Simulation summary

When Os2Fe4GaSn (Amm2) (+2.4% biaxial strain in the (010) plane) is calculated with DFT-PBEsol, the magnetic moment is 1.26 μB per atom.
We ran DFT (r2SCAN) on Ca₃MnO₄ (C2/m, no. 12) and found that its magnetic moment is 0.00 μB per atom.
We ran r²SCAN+rVV10 on CePtBi (F-43m) and found that its magnetic moment is 0.00 μB per atom.
When WCo₂Pt (I-4m2, no. 119) is calculated with DFT (r2SCAN), the magnetic moment is 0.65 μB per atom.
We ran r²SCAN+U on NaNi(SO₄)₂ (P-3, no. 147) and found that its magnetic moment is 0.00 μB per atom.
We ran DFT (r2SCAN) on GdVO4 (P4/nbm) (-1% uniaxial strain along [110]) and found that its magnetic moment is 1.17 μB per atom.
We ran DFT (r2SCAN) on Y₂AlGe₂ (Immm, no. 71) and found that its magnetic moment is 0.00 μB per atom.
When La₂CoAl₄Ge₂ (I4/mmm, no. 139) is calculated with DFT (r2SCAN), the magnetic moment is 0.10 μB per atom.